With r2SCAN+U, we obtain for TiMnSr<sub>4</sub>O<sub>8</sub> (Cmmm, no. 65) (at 600 K) a frequency below which heat is carried in 100 nm grains (50%) of 91 cm-1 and a frequency below which heat is carried in 100 nm grains (90%) of 383 cm-1.
With r2SCAN+rVV10 with HSE06 band edges, we obtain for the cubic ZnS(110)/cubic La<sub>2</sub>Hf<sub>2</sub>O<sub>7</sub>(110) interface a valence offset (film less substrate) of 1.39 eV and a conduction offset (film less substrate) of -1.11 eV.
Calculations on amorphous Zr60Mg40 oxide with r2SCAN+rVV10 (remark: a learned potential made the glass) yield a mean Born charge (Mg) of 2.14 e, a mean Born charge (O) of -2.40 e and a mean Born charge (Zr) of 4.99 e.
Calculations on free holes in Sn<sub>2</sub>TlBr<sub>5</sub> (I4/mcm, no. 140) with r2SCAN+SOC yield a Seebeck coefficient at 300 K (doping 1e+18 per cm³) of 676 μV/K, a Seebeck coefficient at 300 K (doping 1e+19 per cm³) of 477 μV/K, a Seebeck coefficient at 300 K (doping 1e+20 per cm³) of 279 μV/K and a Seebeck coefficient at 300 K (doping 1e+21 per cm³) of 92 μV/K.
With r²SCAN, we obtain for a-Zr<sub>0.51</sub>Y<sub>0.49</sub> (remark: a learned potential made the glass; some cells are partly ordered; not converged) a thermopower at 300 K of 2.7 μV/K.
Calculations on LaCuOS (P4/nmm) with r²SCAN yield a highest mode slope of 3.6 cm-1/GPa, a highest mode Gruneisen parameter of 0.68, a least Gruneisen parameter of modes from 50 cm-1 of 0.68 and a bulk modulus of 89 GPa.
Calculations on V<sub>2</sub>InTl<sub>3</sub>Cl<sub>9</sub> (C2/m, no. 12) with r2SCAN+U+rVV10 yield a field gradient Vzz (In) of -3.57 ×10²¹ V/m², a field gradient's asymmetry (In) of 0.18, a quadrupole coupling size (In) of 66.6 MHz, a highest NQR line (In) of 11.1 MHz, a field gradient Vzz (V) of -3.56 ×10²¹ V/m² and a field gradient's asymmetry (V) of 0.17.
With HSE, we obtain for NpAsTe (P4/nmm, no. 129) a net magnetic moment of 1.15 μB/atom.
With r2SCAN+rVV10 shifted to the HSE06 gap, we obtain for Sr3ScBi3 (C2/m) a calculated onset above band gap of 0.60 eV, an onset of direct absorption at 10 per μm of 1.96 eV, a direct absorption at 589 nm of 17 per μm and an efficiency of an ideal solar cell 0.5 μm thick by direct absorption of 17.2 %.
Calculations on Nb<sub>2</sub>Cu<sub>2</sub>O<sub>7</sub> (C2/m, no. 12) with r²SCAN yield a volume of 13.5 Å³/atom.
Calculations on ordered Cs<sub>0.5</sub>Rb<sub>1.5</sub>AgP (Pm, no. 6) with r2SCAN+rVV10 yield an energy above hull of 5 meV/atom, a cohesive energy of 2.50 eV/atom and a density of 4.42 g/cm³.
With r2SCAN with HSE06 band edges, we obtain for As-site C (CAs) in Na<sub>3</sub>As (trisodium arsenide) (P6<sub>3</sub>/mmc, no. 194) a transition level above valence band (+2/+1) of 0.53 eV, a transition level below conduction band (+2/+1) of 0.21 eV, a transition level above valence band (+1/0) of 0.69 eV and a transition level below conduction band (+1/0) of 0.05 eV.
With r2SCAN+rVV10 with HSE06 band edges, we obtain for a Te-site vacancy (VTe) in BeHg<sub>3</sub>Te<sub>4</sub> (I-42m, no. 121) (remark: further charges may be stable) a transition level above valence band (+2/0) of 0.17 eV, a transition level below conduction band (+2/0) of 0.69 eV, a transition level above valence band (0/-2) of 0.69 eV and a transition level below conduction band (0/-2) of 0.17 eV.
With GGA-PBEsol, we obtain for ScTeSe (Cm) a volume of 23.2 Å³/atom.
With r2SCAN+U shifted to the HSE06 gap, we obtain for MnSr<sub>2</sub>TlO<sub>5</sub> (P4/mmm, no. 123) a calculated onset above band gap of 0.88 eV, an onset of direct absorption at 10 per μm of 3.02 eV, a direct absorption at 589 nm of 0.00 per μm and an efficiency of an ideal solar cell 0.5 μm thick by direct absorption of 3.2 %.
Calculations on BaCaAuBi (F-43m) with r2SCAN+rVV10 shifted to the HSE06 gap yield a refractive index at long wavelengths of 4.78, an electronic permittivity of 22.9, a refractive index at 589 nm of 4.03, an onset of direct absorption at 1 per μm of 1.03 eV, a calculated onset above band gap of 0.40 eV and an onset of direct absorption at 10 per μm of 1.03 eV.
With r2SCANh, we obtain for Al2SnO5 (Cmcm) (remark: without LO-TO splitting) a highest zone-center phonon frequency of 895 cm-1.
Calculations on V<sub>3</sub>Hf<sub>4</sub>C<sub>3</sub>Cl<sub>7</sub>F (P3m1, no. 156) with r²SCAN yield a volume of 17.7 Å³/atom.
Calculations on TiSiAs (P4/nmm, no. 129) with r²SCAN yield a resistivity times mean free path along worst axis of 43.5 ×10⁻¹⁶ Ω m².
Calculations on NiSi/InGaP<sub>2</sub>(110) with r2SCAN with HSE06 band edges (remark: this method failed a lab check: a barrier's change between two contacts on one III–V crystal; this method failed a lab check: a barrier's change between two nitrides or other such compounds on Si or Ge) yield an electron barrier of 0.75 eV and a hole barrier of 0.99 eV.
Calculations on In-site Ni (NiIn) in ordered AgIn<sub>0.5</sub>Al<sub>0.5</sub>Te<sub>2</sub> (I-4, no. 82) with r2SCAN+rVV10 with HSE06 band edges yield a unpaired electrons (charge 0) of 3 and a unpaired electrons (charge -1) of 2.
With r²SCAN, we obtain for amorphous Hf55Al37Ti8 oxide (remark: a learned potential made the glass) a static dielectric constant of 16.061.
Calculations on the Si-N pair (SiHf–NO) in o-hafnium(IV) oxide (Pca2<sub>1</sub>, no. 29) with r²SCAN (remark: N_O–Si_Hf(+4) has rearranged away from the named sites) yield a binding energy (positive if they attract) (N_O(+3) + Si_Hf(+1) → N_O–Si_Hf(+4)) of 2.67 eV.
With r²SCAN, we obtain for ScCaCF (P2/m, no. 10) a volume of 17.7 Å³/atom.
With r²SCAN, we obtain for In<sub>3</sub>PtSc<sub>4</sub> (P4/mmm, no. 123) a log moment slope with log volume of 0.05 and a hydrostatic bulk modulus of 80.3 GPa.
With r²SCAN, we obtain for ZnBa<sub>2</sub>TeO<sub>6</sub> (Fm-3m, no. 225) (at 600 K) a frequency below which heat is carried in 100 nm grains (50%) of 84 cm-1 and a frequency below which heat is carried in 100 nm grains (90%) of 524 cm-1.
Calculations on AuAg<sub>3</sub>F<sub>8</sub> (C222, no. 21) with r²SCAN yield an electrons per atom (filled shells, Ag 4d) of 9.5, a band centre from the Fermi level (filled shells, Ag 4d) of -2.26 eV, an electrons per atom (filled shells, Au 5d) of 8.6, a band centre from the Fermi level (filled shells, Au 5d) of -4.02 eV, an electrons per atom (filled shells, F 2p) of 5.6 and a band centre from the Fermi level (filled shells, F 2p) of -3.91 eV.
Calculations on SnSiSe4 (P-42c) with r2SCAN+SOC (remark: The undoped crystal's own electrons and holes change the coefficient by 10 μV/K or more up to 10¹⁸ per cm³ at 600 K and up to 10¹⁹ at 900 K, and the second set's often at heavier doping and lower temperature too. Those values, of which some even have their sign reversed, hang on the gap, and on giving electrons and holes the same relaxation time. r2SCAN usually makes a gap too narrow. HSE06 gives these bands a gap of 1.22 eV) yield a undoped conductivity over relaxation time (600 K) of 0.0097 ×10¹⁸ per Ω m s and a undoped conductivity over relaxation time (900 K) of 0.17 ×10¹⁸ per Ω m s.
With r2SCAN+rVV10 with HSE06 band edges, we obtain for bixbyite-type Pr<sub>2</sub>O<sub>3</sub>(100) with a hexagonal Tb(10-10) overlayer (remark: this method failed a lab check: a barrier's change between two metals on one substrate; 4f levels left out) an electron barrier of 0.433 eV and a hole barrier of 4.61 eV.
Calculations on Al<sub>3</sub>S<sub>3</sub>I (Pnma, no. 62) with r2SCAN+rVV10 yield an energy above hull of 67 meV/atom, a cohesive energy of 4.11 eV/atom, a density of 2.86 g/cm³ and a formation energy with spin-orbit coupling of -0.975 eV/atom.
With r²SCAN, we obtain for PbZnSe<sub>2</sub> (P4/mmm, no. 123) (remark: doubtful: two programs disagree under PBEsol) a reflectance at 589 nm of 55.30 % and an extinction coefficient at 589 nm of 3.033.
Calculations on MnThSe3 (Cmcm) with r²SCAN yield an electron mass (along a) of 1.0 m_e, an electron mass (along c) of 1.1 m_e and an electron mass (along b) of 1.4 m_e.